crystal  space group  theory  volume [A^3/atom]
ScHBrCl  P-6m2  r²SCAN+rVV10  18.0